With DFT-r2SCAN, we obtain for Zn₆Mg₆Ba in Immm a ΔHf of -0.13 eV atom⁻¹. Calculations on GaZnPd₄P in P4/mmm with DFT-r2SCAN yield a ΔHf of -0.50 eV atom⁻¹. Calculations on RuCuO₄ in I4₁/a with r²SCAN+rVV10 yield a ΔHf of -0.77 eV atom⁻¹. Calculations on Rb2GaPuCl6 in P21/c with r²SCAN+U yield a ΔHf of -2.04 eV atom⁻¹. With PET-OMat-S (machine-learned potential), we obtain for CuScMg₂ in P4mm a ΔHf of -0.11 eV atom⁻¹. With DFT-r2SCAN, we obtain for hedyphane (Ca₂Pb₃As₃O₁₂Cl) a ΔHf of -1.92 eV atom⁻¹. Calculations on Au₃Hf₂ in P4/nmm with DFT-r2SCAN yield a ΔHf of -0.61 eV atom⁻¹. Calculations on TlCdSbS in R3m with DFT-HSE06 (remark: doubtful: it includes the strain energy of another functional's geometry) yield a ΔHf of -0.21 eV atom⁻¹. Calculations on RhKTe₂ in R3̄m with r²SCAN+rVV10 yield a ΔHf of -0.73 eV atom⁻¹. With DFT-r2SCAN, we obtain for hafnium tin carbide (Hf₂SnC) in R3m a ΔHf of -0.81 eV atom⁻¹. Calculations on zirconium triselenide (ZrSe₃) in P2₁/m with r²SCAN+D4 yield a ΔHf of -1.24 eV atom⁻¹. Calculations on Pd₃NiFe₈ in P4/mmm with DFT-r2SCAN yield a ΔHf of -0.02 eV atom⁻¹. Calculations on half-Heusler BiCoHf with RPA@r²SCAN yield a ΔHf of -0.38 eV atom⁻¹. Calculations on La3Ni2Ga in P21/c with DFT-r2SCAN yield a ΔHf of -0.37 eV atom⁻¹. With DFT-r2SCAN, we obtain for Ti₅HfN₄ in C2/m a ΔHf of -1.60 eV atom⁻¹. With r²SCAN+rVV10, we obtain for SrSe₂F₁₀ in C2/c a ΔHf of -2.40 eV atom⁻¹.